According to HSE, MgTiN2 [R-3m, #166] has a volume of the unit cell (hexagonal axes) of 115.9 Å³ and a number of formula units Z of 3.
According to r2SCAN+U, ZrTiO3 [P21] has a cell volume (Z = 8) of 436.8 Å³.
At the r2SCAN+D3(BJ) level, TiSn2S6 [P-31m, #162] shows a conventional cell volume (9 atoms) of 198.4 Å³.
According to r2SCAN+rVV10, Na2MgSiS4 [Pc, #7] has a unit cell volume of 344.8 Å³ and a number of formula units Z of 2.
At the GGA-PBEsol level, K3As [P6_3/mmc, #194] shows a conventional cell volume of 292.4 Å³ and a number of atoms in the cell of 8.
According to BLYP, NiPtAl [I4mm] has a volume of the conventional unit cell of 84.02 Å³, a number of formula units Z of 2 and a volume per atom of 14.00 Å³.
At the GGA-PBEsol level, ordered Ge0.5Sn0.5O2 [P6_3mc, #186] shows a unit cell volume of 295.6 Å³, a number of atoms in the cell of 12 and a volume per atom of 24.64 Å³.
According to r2SCAN+rVV10, Na2BaO2 [P-3m1, #164] has a unit-cell volume of 83.05 Å³ and a number of formula units Z of 1.
According to GGA-PBEsol, Fe2PtPdNi4 [P4/mmm, #123] has a volume of the unit cell of 94.99 Å³ and a number of formula units Z of 1.
According to r²SCAN, Rh2ZnAl8 [C2/m, #12] has a cell volume of 335.9 Å³ and a number of atoms in the cell of 22.
At the r²SCAN level, AlTaO4 [I4_1/a, #88] shows a unit cell volume (Z = 4) of 229.9 Å³.
At the r²SCAN level, cubic SrVO3 [Pm-3m, #221] shows a cell volume of 56.65 Å³ and a number of formula units Z of 1.
At the PET-OMat-S (machine-learned potential) level, Hf4TiCr [Amm2] shows a unit cell volume (12 atoms) of 236.3 Å³.
According to GGA-PBEsol, HfZr2Ga2 [P4/mbm, #127] has a unit cell volume (Z = 2) of 191.3 Å³.
At the GGA-PBEsol level, cubic TiAl3 shows a conventional cell volume (4 atoms) of 61.72 Å³.
According to rVV10, Ge3In2S6 [R3m, #160] has a cell volume V (hexagonal axes, Z = 3) of 749.5 Å³ and a volume per atom of 22.71 Å³.